Q: What does r²SCAN give for intermetallic Sr₂AgSn₃ (Pmm2)?
A: The nearest neighbours (Ag–Sn) is 2.67 Å, the nearest neighbours (Sn–Sn) is 2.80 Å, the nearest neighbours (Sr–Sn) is 3.51 Å and the nearest neighbours (Sr–Ag) is 3.52 Å.

Task: estimate the r²SCAN result for intermetallic Y₆Cu₅Au (Cmmm).
Answer: nearest neighbours (Y–Cu) 2.97 Å and nearest neighbours (Y–Au) 3.04 Å

Task: estimate the r²SCAN result for sodium silver neptunium sulfide (NaAgNpS₃) (P2₁/m).
Answer: nearest neighbours (Ag–S) 2.50 Å, nearest neighbours (Np–S) 2.62 Å and nearest neighbours (Na–S) 2.80 Å

Task: estimate the r²SCAN result for intermetallic Pt₂Cu₅ (C2/m).
Answer: nearest neighbours (Cu–Cu) 2.50 Å and nearest neighbours (Pt–Cu) 2.56 Å

Q: What does r²SCAN give for intermetallic Zr₆Zn₅Ga (Immm)?
A: The nearest neighbours (Zr–Zn) is 2.85 Å and the nearest neighbours (Zr–Ga) is 2.88 Å.

Q: What does r²SCAN+rVV10 give for Ba5Ga2Bi5 (C2/m)?
A: The nearest neighbours (Ga–Bi) is 2.77 Å, the nearest neighbours (Bi–Bi) is 3.28 Å, the nearest neighbours (Ba–Ga) is 3.29 Å and the nearest neighbours (Ba–Bi) is 3.50 Å.

Q: What does r²SCAN give for intermetallic Ba₃Ca₃Ag₄ (Amm2)?
A: The nearest neighbours (Ag–Ag) is 2.86 Å, the nearest neighbours (Ca–Ag) is 3.21 Å and the nearest neighbours (Ba–Ag) is 3.48 Å.

Task: estimate the r²SCAN result for NbGeSb (P4/nmm).
Answer: nearest neighbours (Ge–Ge) 2.64 Å, nearest neighbours (Nb–Ge) 2.75 Å and nearest neighbours (Nb–Sb) 2.88 Å

Q: What does r²SCAN give for V8Os (I4/mmm)?
A: The nearest neighbours (V–V) is 2.56 Å and the nearest neighbours (V–Os) is 2.59 Å.

Q: What does r²SCAN+rVV10 give for K₂AuAsS₄ (P2₁/m)?
A: The nearest neighbours (As–S) is 2.14 Å, the nearest neighbours (Au–S) is 2.30 Å and the nearest neighbours (K–S) is 3.17 Å.

Q: What does r²SCAN+rVV10 give for BaIn2ZrCl8 (P2/m)?
A: The nearest neighbours (Zr–Cl) is 2.42 Å, the nearest neighbours (In–Cl) is 2.95 Å and the nearest neighbours (Ba–Cl) is 3.06 Å.

Q: What does r²SCAN give for intermetallic ZrIn (P4/mmm)?
A: The nearest neighbours (Zr–In) is 3.14 Å.